Calculated properties

| formula | space group | functional | unit cell volume (hexagonal axes, 57 atoms) [Å³] | volume per atom [Å³] |
|---|---|---|---|---|
| O12 Sb1 Y6 | R3̄ | r²SCAN | 773.5 | 13.57 |